BaCu5As3(010) surface (space group Cmcm); r²SCAN; work function: 4.29 eV
Er2FeSi2(20-1) surface (space group C2/m); r²SCAN; work function: 2.76 eV
Hf2CSb(11-20) surface (space group R-3m), 6.8 Å film; r²SCAN; work function: 3.97 eV
ScPdGa (space group P-6m2), (11-20) surface, 13.1 Å film; HSE; work function: 4.38 eV
Ag8In3(31-2) surface (space group C2/m); r²SCAN; work function: 4.47 eV
ZrWGe(100) surface (space group Pnma), 14.0 Å film; vdW-DF3-opt1; work function: 3.46 eV
MoCoB(112) surface (space group Pnma), no spin; r²SCAN; work function: 4.81 eV
Mo9Se11(11-20) surface (space group P63/m); r²SCAN; work function: 5.44 eV
YNiSn(10-10) surface (space group P-62m), 12.5 Å film; GGA-PBEsol; work function: 3.35 eV
CeIr2Si (space group I41/amd), (101) surface, ending in Ce over Ir, Si, Ir and Ce; r²SCAN; work function: 3.53 eV
Mg5Rh4Au (space group P4/mmm), (001) surface, ending in half a plane of Au over Mg; r²SCAN; work function: 4.16 eV
Sr6Sb3O2(101) surface (space group I4/mmm), 14.6 Å film; GGA-PBEsol; work function: 3.06 eV
Ta10Nb (space group C2/m), (001) surface, 14.2 Å film; r²SCAN; work function: 3.73 eV
Pd5PtSi (space group P4/mmm), (111) surface; r²SCAN; work function: 5.00 eV
Cu4Se5S(021) surface (space group Pmmn); r²SCAN; work function: 5.28 eV
C45H27EuO6(01-1) surface (space group P1), top layer H, then H (out of H2C), 2 C (out of 3 C), H, 2 C, H2C (out of H3C) and 2 C; r2SCAN+rVV10; work function: 4.30 eV
ZrPt2Si2(100) surface (space group P4/nmm), 3.9 Å film; HSE; work function: 4.14 eV
Sc2Ni2Sn(110) surface (space group Cmmm), no spin; r²SCAN; work function: 3.38 eV
SnGe (space group P63mc), (10-11) surface, ending in half a plane of Sn over Sn and Ge; r²SCAN; work function: 4.02 eV
ZrTi3Te8, I substituting for Te (next to 3 Ti) in a sheet, 1 in 24; r²SCAN (remark: doubtful); work function: 4.85 eV
WMo2Al(100) surface (space group Ama2), top layer Mo, then WMoAl; r²SCAN; work function: 4.11 eV
AgCuHgSnTe4 (space group I-4), (101) surface, ending in half a plane of Te over Hg; r2SCAN+rVV10; work function: 4.87 eV
TaW3 (space group Immm), (010) surface, 9.0 Å film; GGA-PBEsol; work function: 4.76 eV
YPt2(111) surface (space group Fd-3m), top layer 3 Pt, then Y; r²SCAN; work function: 4.86 eV